{"compound": "BaLa₂Pt", "space_group": "R3̄m, no. 166", "method": "DFT (PBEsol)", "remark": "without LO-TO splitting", "top optical phonon [cm-1]": 123}
{"compound": "SrMgPt₂Si₂", "space_group": "P3̄m1, no. 164", "method": "HSE06 hybrid DFT", "remark": "without LO-TO splitting", "top optical phonon [cm-1]": 340}
{"compound": "La₄SnP", "space_group": "P4/mmm, no. 123", "method": "DFT (PBEsol)", "remark": "without LO-TO splitting", "top optical phonon [cm-1]": 239}
{"compound": "TaMnIrAl", "space_group": "F4̄3m, no. 216", "system": "[111] axis strained by +1.5%, remaining dimensions unchanged", "method": "MACE-MPA-0 (machine-learned potential)", "remark": "without LO-TO splitting", "top optical phonon [cm-1]": 287}
{"compound": "AgMgPS2O2", "space_group": "C2", "method": "MACE-MPA-0 (machine-learned potential)", "remark": "without LO-TO splitting", "top optical phonon [cm-1]": 989}
{"compound": "CdZn₃Hg₂S₅Se", "space_group": "Cm, no. 8", "system": "(001) biaxial strain, ε = +2.4%", "method": "r2SCAN meta-GGA", "remark": "without LO-TO splitting", "top optical phonon [cm-1]": 309}
{"compound": "ordered Mg₀.₅Zn₀.₅O", "space_group": "P3̄m1, no. 164", "system": "uniaxial strain ε = +1% along [0001]", "method": "DFT (PBEsol)", "remark": "without LO-TO splitting", "top optical phonon [cm-1]": 643}
{"compound": "CuBC₄N₄", "space_group": "P4̄3m, no. 215", "method": "r2SCAN+rVV10", "remark": "without LO-TO splitting", "top optical phonon [cm-1]": 2318}